## Pd5Sr (P6/mmm)
DFT (r2SCAN) results
total spin moment per formula unit: 0.00 μB

## antifluorite Br6K2Os
DFT (r2SCAN) results
magnetic moment per formula unit: 2.00 μB

## Ti3FeRh2Al3 (P-62m)
DFT (r2SCAN) results
net moment: 0.00 μB/formula unit

## GeTe7S8O32 (P1)
hybrid DFT (HSE06) results
magnetic moment per formula unit: 0.00 μB

## CuFRaTe (P4/nmm)
DFT (PBEsol) results
net moment per formula unit: 0.00 μB

## CoF2 (Fm-3m)
r²SCAN+U results
net moment: 0.00 μB/formula unit

## CaGdLuO4 (Imma)
DFT (r2SCAN) results
magnetic moment: 0.00 μB per formula unit

## cubic double perovskite Ba2CaO6Os
HSEsol results
net magnetic moment: 2.00 μB per formula unit

## BaN6Zr4 (C2/c)
DFT (r2SCAN) results
total spin moment: 0.00 μB/formula unit

## TiMn6Al5 (Immm)
DFT (r2SCAN) results
net magnetic moment per f.u.: 18.30 μ_B

## Mn5O12Si3 (Ia-3d)
revPBE results
M_tot: 3.0 μB per formula unit

## IrMg3O6 (R-3)
DFT (r2SCAN) results
magnetic moment per formula unit: 0.00 μB

## Tm2Ge2O7 (P41212)
hybrid DFT (HSE06) results
remark: 4f moments left out
total magnetic moment per formula unit: 0.00 μB

## Hg(NH2)Br (Pmma)
rev-vdW-DF2 results
total spin moment per formula unit: 0.00 μB

## La2MgMnO6 (Fm-3m)
r²SCAN+U results
total spin moment: 0.00 μB per formula unit

## Al6Ca4CrO16 (I-4)
hybrid DFT (HSE06) results
net magnetic moment: 0.00 μB per formula unit